Simulation summary

compound & space group & theory & result \\
\hline
LiMoO2 & C2/m & r2SCAN+U & unit cell volume (8 atoms) 81.04 Å³ \\
Li2In2GeSe6 & Cc & r²SCAN & unit cell volume (Z = 4) 1167 Å³; volume per atom 26.52 Å³ \\
Hf2NbSe3Te3 & P1 & r2SCAN+D3(BJ) & unit cell volume (Z = 1) 242.6 Å³ \\
Hf2TaC3 & P-3m1 & r²SCAN & unit cell volume 71.83 Å³; number of formula units Z 1 \\
ScZnAsO & P4/nmm & PET-MAD-S 1.6 (machine-learned potential) & unit cell volume (8 atoms) 124.5 Å³ \\
Sn2AlTaO6 & P4/mmm & SevenNet-l3i5 (machine-learned potential) & unit cell volume 123.8 Å³; number of formula units Z 1 \\
Ba(NH3)2(BH4)2 & Pnc2 & r2SCAN+rVV10 & unit cell volume (38 atoms) 362.5 Å³ \\
TaZr2TiN4 & Cmmm & MACE-MPA-0 (machine-learned potential) & unit cell volume 181.0 Å³; number of atoms in the cell 16; volume per atom 11.31 Å³ \\